Simulation summary

1. Mg2Ir5GaB2 (space group P4/mbm): r2SCAN meta-GGA shortest Ir–B bond length 2.16 Å, shortest Ir–Ga bond length 2.58 Å, shortest Mg–B bond length 2.63 Å
2. BPS4 (space group I222): r2SCAN+rVV10 shortest B–S bond length 1.94 Å, shortest P–S bond length 2.05 Å
3. tetragonal PtPd2Ta (space group No. 119): r2SCAN meta-GGA shortest Pd–Pt bond length 2.78 Å, shortest Ta–Pd bond length 2.78 Å
4. Sc6Zn5Ga (space group Cmmm): r2SCAN meta-GGA shortest Sc–Zn bond length 2.85 Å, shortest Sc–Ga bond length 2.89 Å